Simulation summary

| crystal | space group | theory | result |
|---|---|---|---|
| CaPd4O8 | R-3m, rhombohedral | DFT (r2SCAN) | unit cell volume (hexagonal axes) 551.3 Å³; number of formula units Z 3; volume per atom 14.14 Å³ |
| CS2 | Pnma | DFT (LDA) | unit cell volume (12 atoms) 266.2 Å³; volume per atom 22.18 Å³ |
| SrCaTi2O6 | I-42m, tetragonal | MACE-MPA-0 (machine-learned potential) | cell volume V 237.6 Å³; number of formula units Z 2 |
| K3GaAs2 | Ibam, orthorhombic | HSEsol | conventional cell volume (Z = 4) 740.4 Å³; volume per atom 30.85 Å³ |
| HfAuCd2 | F-43m | SevenNet-l3i5 (machine-learned potential) | unit cell volume (16 atoms) 319.8 Å³ |
| In3GaTe2Se2 | Pm, monoclinic | r2SCAN+D4+SOC | cell volume V 254.9 Å³; number of formula units Z 1 |
| tausonite (strontium titanate) | - | DFT-PBEsol | conventional cell volume 59.27 Å³; number of atoms in the cell 5 |
| SrHfP2 | R-3m, rhombohedral | DFT (r2SCAN) | cell volume (hexagonal axes) 272.2 Å³; number of atoms in the cell 12 |